{"compound": "YFe3", "space_group": "R-3m", "method": "PBEsol", "mean spin polarisation of a current that phonons alone scatter [%]": 9, "largest spin polarisation along any direction of a current that phonons alone scatter [%]": 10, "size of the mean spin polarisation of a current that phonons alone scatter [%]": 9, "phonon-limited resistivity at 300 K along the best direction [μΩ cm]": 43.57}